Simulation summary

GGA-PBEsol run on B1 calcium oxide finished: volume of the unit cell (8 atoms) = 108.4 Å³, volume per atom = 13.55 Å³